Simulation summary

| formula | theory | remark | electron barrier [eV] | hole barrier [eV] |
|---|---|---|---|---|
| Fm-3m Cu(111) on I4/mmm K2UO4(001) | r2SCAN+rVV10 with HSE06 band edges | this method failed a lab check: a barrier's change between two metals on one substrate | 0.857 | 2.43 |